Computed values

At the DFT (PBEsol) level, the (110) surface of diamond-cubic Ge (Fd-3m) (12.1 Å film, hydrogen-capped) shows a distance between the film's outermost nuclei other than H of 9.961 Å and a shortest distance between two atoms other than H of 2.441 Å.